1. Ni3Fe (Fm-3m): GGA-PBE cell volume V (16 atoms) 179.9 Å³